{"formula": "MgPd4Cu4", "sg": "I4/mmm, #139", "xc": "DFT-PBEsol", "unit cell volume (18 atoms) [Å³]": 240.1}
{"formula": "Pt2Au3", "sg": "R-3m", "xc": "MACE-MPA-0 (machine-learned potential)", "unit cell volume (hexagonal axes, Z = 3) [Å³]": 254.2}